1. Ag2Ga2STe3 (space group C2), at 4.5 GPa: AM05 calculated energy band gap 0.72 eV
2. Ga3Pt2Sc2Si (space group Cm, No. 8): r2SCAN meta-GGA calculated energy band gap 0.00 eV
3. ZnPb4Se2Te3 (space group R3m, No. 160): HISS calculated energy band gap 1.06 eV
4. Pb5Se4Te (space group I4/m): HSE06 hybrid DFT calculated energy band gap 0.83 eV
5. NiAs-type magnesium selenide: DD-r²SCANH with spin-orbit coupling calculated energy band gap 3.93 eV; vs expt.: MgSe (zinc blende, F-43m): band gap 4.05 eV (300 K)
6. Al2Ag9Mg (space group P4/mmm, No. 123): r2SCAN meta-GGA calculated energy band gap 0.00 eV
7. CoLiNaBr4 (space group I-4, No. 82): HSE06 hybrid DFT calculated energy band gap 4.09 eV
8. hexagonal gallium(III) sulfide, +2% biaxial strain parallel to (0001): DFT (PBEsol) calculated energy band gap 1.74 eV; vs expt.: unstrained Ga2S3 (α): band gap 3.42 eV (77 K, transmission and reflectivity)
9. Pb2Ca6NCl (space group Fm-3m, No. 225): HSE06 hybrid DFT calculated energy band gap 0.49 eV
10. SnPtSr (space group P213, No. 198): r²SCAN+rVV10 calculated energy band gap 0.00 eV
11. ScHfW4 (space group F-43m): SCAN calculated energy band gap 0.00 eV
12. Bi2Ge3Se6 (space group R3m, No. 160): r²SCAN+rVV10 calculated energy band gap 0.00 eV
13. Au4Ga3Bi3 (space group P3m1), -0.5% biaxial strain in the (0001) plane: HSE06 hybrid DFT calculated energy band gap 0.00 eV
14. Ta3NaLi2O9 (space group P-3m1, No. 164): DD-PBE0 calculated energy band gap 3.88 eV
15. Ir2MoTi3 (space group Cmmm, No. 65), +1% biaxial strain parallel to (001): DFT-LDA calculated energy band gap 0.00 eV
16. full-Heusler Ru2TiGe, +5.4% shear, axes [110] and [001]: HSE06 hybrid DFT (remark: doubtful) calculated energy band gap 0.34 eV
17. ThHgTe2 (space group Fm-3m, No. 225): r²SCAN+rVV10 calculated energy band gap 0.69 eV
18. Ir5NiFe4 (space group C2/m, No. 12): r2SCAN meta-GGA calculated energy band gap 0.00 eV
19. ordered Sn2Ge0.5Si0.5C (space group Pm, No. 6), uniaxial ε_[100] = +4.5%, ε⊥ = 0: DFT (PBEsol) calculated energy band gap 0.00 eV
20. AuAlCr4S8 (space group F-43m): HSE06 hybrid DFT calculated energy band gap 2.05 eV
21. MoHfTaS6 (space group P3m1, No. 156): r²SCAN+D3(BJ) calculated energy band gap 0.00 eV
22. AgCoNb (space group P63/mmc, No. 194): HSE06 hybrid DFT calculated energy band gap 0.00 eV
23. CaTl2Na3O6 (space group C2/m, No. 12): r2SCAN meta-GGA calculated energy band gap 0.00 eV
24. Sc6InBAl4N12 (space group Cm, No. 8): HSE06 hybrid DFT calculated energy band gap 3.12 eV